At the DFT (r2SCAN) level, Bi2AgPdBa (space group P4/nmm, #129) shows a unit-cell volume of 278.0 Å³ and a number of atoms in the cell of 10.
According to DFT (r2SCAN), NiThSb (space group Pnma, #62) has a unit cell volume of 275.0 Å³ and a number of atoms in the cell of 12.
According to GFN1-xTB (tight binding), NbW2MoSe8 (space group Pmm2) has a unit cell volume (Z = 1) of 224.0 Å³ and a volume per atom of 18.67 Å³.
According to hybrid DFT (HSE06), PtGe2 (space group Pnnm, #58) has a unit cell volume (6 atoms) of 105.1 Å³ and a volume per atom of 17.52 Å³.
According to r²SCAN+rVV10, Au3NaCs2As2 (space group R-3m, #166) has a volume of the unit cell (hexagonal axes, Z = 6) of 1374 Å³.
According to optB88-vdW, HfTa2TiN2 (space group Pm) has a unit cell volume of 81.16 Å³, a number of formula units Z of 1 and a volume per atom of 13.53 Å³.
At the r²SCAN+SOC level, YRhPt (space group Imma) shows a unit-cell volume (Z = 4) of 216.8 Å³.
According to MACE-MPA-0+D3(BJ) (machine-learned potential), SrCa2Cd3O6 (space group C2/m) has a volume of the unit cell (24 atoms) of 335.5 Å³ and a volume per atom of 13.98 Å³.
According to hybrid DFT (HSE06), LaAuO2 (space group P63/mmc) has a volume of the unit cell (Z = 2) of 154.6 Å³ and a volume per atom of 19.33 Å³.
According to hybrid DFT (HSE06), HgGaS2 (space group I4/mcm) has a cell volume of 366.6 Å³, a number of atoms in the cell of 16 and a volume per atom of 22.91 Å³.
At the PET-OMat-S+D3(BJ) (machine-learned potential) level, WSTe (space group R3m, #160) shows a unit-cell volume (hexagonal axes, 9 atoms) of 185.8 Å³ and a volume per atom of 20.65 Å³.
At the DFT (PBE) level, Heusler InAg2Li shows a conventional cell volume (16 atoms) of 294.9 Å³ and a volume per atom of 18.43 Å³.
At the r²SCAN+SOC level, MoNb4C2N3 (space group P-6m2, #187) shows a volume of the unit cell (Z = 1) of 108.7 Å³.
At the MACE-MPA-0 (machine-learned potential) level, ReMg4N4 (space group P-43m, #215) shows a unit cell volume (Z = 1) of 114.4 Å³ and a volume per atom of 12.71 Å³.
According to vdW-DF-C09, cubic SrHfO3 (space group Pm-3m) has a unit cell volume of 69.45 Å³, a number of formula units Z of 1 and a volume per atom of 13.89 Å³.
At the r²SCAN+D4 level, BiLa2LiI6 (space group Cm, #8) shows a cell volume V (40 atoms) of 1588 Å³ and a volume per atom of 39.70 Å³.